Calculated properties

1. indium copper antimonide (InCuSb) (space group F-43m): DFT (r2SCAN) volume 22.2 Å³/atom
2. La3Cu2Sn2 intermetallic (space group Immm): r²SCAN+D3(BJ)-ATM (remark: doubtful: it includes the strain energy of another functional's geometry) energy of formation -0.60 eV/atom
3. AsBrHg3S4 (space group P63mc), In dopant on a Hg site (In_Hg), substituted fraction x = 1/12: DFT (PBEsol) (remark: doubtful) substitution energy -0.05 eV
4. kyanite-type Al2GeO5 (space group P-1), at 600 K: DFT (r2SCAN) median free path (heat carriers) 48 nm, median speed (heat carriers) 4.9 km/s, median lifetime (heat carriers) 9.1 ps
5. strontium osmium oxide (Sr7Os4O19) (space group C2/m), (010)-oriented surface, outermost layer half a layer of O, subsurface Sr7Os4O7, 12 O and Sr7Os4O7: DFT (r2SCAN) tensile surface stress averaged over directions -0.6 N/m
6. Al0.5Ga0.5As0.5625Sb0.4375/InxAl1−xP (x = 0.75) heterostructure grown on In0.75Al0.25P(110): HSE06 with spin–orbit coupling electron barrier from the first layer into the second -0.218 eV, hole barrier from the first layer into the second 0.835 eV, calculated first layer's gap 1.341 eV, calculated second layer's gap 1.958 eV
7. GaN(0001) contacted by HfGe2: r²SCAN with HSE06 band edges (remark: this method failed its lab check) electron barrier 0.98 eV, hole barrier 2.17 eV
8. FeLiO7P2 (space group P21): r²SCAN+U mean Bader charge (Li) 0.92 e, mean Bader charge (Fe) 2.07 e, mean Bader charge (P) 3.89 e, mean Bader charge (O) -1.54 e
9. Y2MgAg3 intermetallic (space group P-3m1): DFT (r2SCAN) mean Bader basin volume (Y) 16.5 Å³, mean Bader basin volume (Mg) 7.7 Å³, mean Bader basin volume (Ag) 30.7 Å³
10. Cu2MgSiTeSe3 (space group Cm): HSE06 with spin–orbit coupling undoped conductivity over relaxation time (900 K) 0.00012 ×10¹⁸ per Ω m s
11. At3CaNa (space group P63/mmc), at a pressure of 3 GPa: r²SCAN+D3(BJ)-ATM calculated band gap 2.06 eV
12. Ga2Te5(100)/NdNbO4(22-1) heterostructure: r²SCAN+rVV10 with HSE06 band edges (remark: 4f levels left out) valence offset (film less substrate) 1.80 eV, conduction offset (film less substrate) -1.89 eV
13. barium ytterbium tantalum oxide (Ba2YbTaO6) (space group I4/m): DFT (r2SCAN) nearest neighbours (Ta–O) 1.99 Å, nearest neighbours (Yb–O) 2.21 Å, nearest neighbours (Ba–O) 2.92 Å
14. OSeTh (space group P4/nmm): r²SCAN with spin–orbit coupling (remark: The undoped crystal's own electrons and holes change the coefficient by 10 μV/K or more up to 10¹⁸ per cm³ at 900 K, and the second set's often at heavier doping and lower temperature too. Those values hang on the gap, and on giving electrons and holes the same relaxation time. r2SCAN usually makes a gap too narrow. HSE06 gives these bands a gap of 1.36 eV) undoped Seebeck coefficient (a, 600 K) -104 μV/K, undoped Seebeck coefficient (a, 900 K) -113 μV/K, undoped Seebeck coefficient (c, 600 K) 134 μV/K, undoped Seebeck coefficient (c, 900 K) 102 μV/K
15. europium nickel vanadium oxide (EuNi2V2O8) (space group R-3): hybrid DFT (HSE06) calculated band gap 1.75 eV
16. Pb4Se2SnTe3 (space group R3m), under biaxial strain of -3% in the (0001) plane: hybrid DFT (HSE06) (remark: doubtful: the gap is so narrow that the bands may be crossed or inverted) calculated band gap 0.11 eV
17. C10H8N2O3S (space group P-1): r²SCAN+rVV10 mean Bader charge (C) 0.21 e, mean Bader charge (H) 0.17 e, mean Bader charge (O) -1.41 e, mean Bader charge (N) -1.32 e, mean Bader charge (S) 3.45 e
18. EuGaSn intermetallic (space group P63/mmc): r²SCAN, quasi-harmonic to first order mean linear thermal expansion at 300 K by r2SCAN 14.4 10⁻⁶/K, mean linear thermal expansion from 300 to 1000 K by r2SCAN 14.7 10⁻⁶/K, mean Grüneisen parameter at 300 K by r2SCAN 1.25, thermal pressure coefficient at 300 K by r2SCAN 1.89 MPa/K
19. La2PdZn5 (space group Cmcm): DFT (r2SCAN) permittivity at 633 nm (ε1) -9.7, permittivity at 633 nm (ε2) 16
20. NiAs-type BaO: DFT (r2SCAN) band gap's slope at 300 K (by thermal expansion) -0.04 meV/K, band gap's zero point shift (by thermal expansion) -5 meV, band gap's shift at 300 K (by thermal expansion) -13 meV
21. L12 CrNi3 (space group Pm-3m): PBEsol+DMFT largest lasting moment of a d shell in the paramagnet 2.762 μB, largest instantaneous moment of a d shell 3.238 μB
22. β-Ga2Se3 (space group Cc), +1.5% biaxial strain in the (010) plane: DFT (r2SCAN) (remark: without LO-TO splitting) top optical phonon 280 cm-1
23. Ba4Fe2O16Si3Zn3 (space group P21): hybrid DFT (HSE06) calculated least direct gap 4.47 eV
24. Ti5In3 intermetallic (space group Cmmm): DFT (r2SCAN) elastic constant (C44) 84.3 GPa, elastic constant (C55) 83.4 GPa, elastic constant (C66) 62.3 GPa